{"compound": "Sr2RuInO6", "space_group": "Fm-3m, #225", "method": "DFT (PBEsol)", "remark": "not the ground state", "lowest optical phonon at the zone centre (negative if imaginary) [cm⁻¹]": -179.7}
{"compound": "YHf2C3", "space_group": "P-3m1, #164", "method": "r²SCAN-L", "calculated band gap [eV]": 0.00}
{"compound": "Mg2PtSi", "space_group": "P6_3/mmc, #194", "method": "r²SCAN + spin-orbit coupling", "remark": "The undoped crystal's own electrons and holes change the coefficient by 10 μV/K or more up to 10²¹ per cm³ at 300 K, up to 10²¹ at 600 K and up to 10²¹ at 900 K, and the second set's often at heavier doping and lower temperature too. Those values hang on the overlap, and on giving electrons and holes the same relaxation time", "undoped carriers of each sign (300 K) [per cm³]": 3.1e+21, "undoped carriers of each sign (600 K) [per cm³]": 3.1e+21, "undoped carriers of each sign (900 K) [per cm³]": 3.2e+21}
{"compound": "YInTeSe", "space_group": "R3m, #160", "method": "r²SCAN+rVV10 and r²SCAN", "mean longitudinal polar phonon [meV]": 19}
{"compound": "VMnRuGa", "space_group": "F-43m, #216", "method": "r²SCAN + spin-orbit coupling", "orbital moments (spins along [1 −1 1], V) [μB]": -0.012, "orbital moments (spins along [110], V) [μB]": 0.001}
{"compound": "Sr2CuO2(CO3)", "space_group": "I4/m, #87", "method": "r²SCAN+U", "field gradient Vzz (Cu) [×10²¹ V/m²]": -7.69, "field gradient's asymmetry (Cu)": 0.01, "quadrupole coupling size (Cu) [MHz]": 40.9, "highest NQR line (Cu) [MHz]": 20.5, "field gradient Vzz (C) [×10²¹ V/m²]": 3.26, "field gradient's asymmetry (C)": 0.01}
{"compound": "KNaWS4", "space_group": "P2_1/m, #11", "method": "HSE06 hybrid DFT", "calculated band gap [eV]": 2.56}
{"compound": "CrAl4", "space_group": "I4/m", "observed": "CrAl4 (ε): formation enthalpy -0.178 eV/atom", "method": "r2SCAN meta-GGA", "formation energy [eV per atom]": -0.10}
{"compound": "ZnAs", "space_group": "Pbca", "method": "r²SCAN + spin-orbit coupling", "remark": "The undoped crystal's own electrons and holes change the coefficient by 10 μV/K or more up to 10¹⁸ per cm³ at 600 K and up to 10¹⁹ at 900 K, and the second set's often at heavier doping and lower temperature too. Those values hang on the gap, and on giving electrons and holes the same relaxation time. r2SCAN usually makes a gap too narrow. HSE06 gives these bands a gap of 0.90 eV", "undoped conductivity over relaxation time (a, 300 K) [×10¹⁸ per Ω m s]": 2.1e-05, "undoped conductivity over relaxation time (a, 600 K) [×10¹⁸ per Ω m s]": 0.022, "undoped conductivity over relaxation time (a, 900 K) [×10¹⁸ per Ω m s]": 0.29, "undoped conductivity over relaxation time (b, 300 K) [×10¹⁸ per Ω m s]": 1.6e-05, "undoped conductivity over relaxation time (b, 600 K) [×10¹⁸ per Ω m s]": 0.019, "undoped conductivity over relaxation time (b, 900 K) [×10¹⁸ per Ω m s]": 0.25}
{"compound": "Cs2Ni5Al2O6(AsO4)2", "space_group": "P-1, #2", "method": "r²SCAN+U+rVV10", "remark": "the magnetic order is undecided", "net magnetic moment [μB per atom]": 0.24}
{"compound": "Mn2FePb3", "space_group": "Cmmm, #65", "method": "HSE06 hybrid DFT", "remark": "doubtful", "volume [Å³ per atom]": 23.5}
{"compound": "Al5As3S3", "space_group": "Pmm2", "method": "an optimally tuned hybrid (PBE-based, with a spin-orbit correction)", "calculated excess of the least direct gap over the band gap, by the optimally tuned hybrid [eV]": 0.00}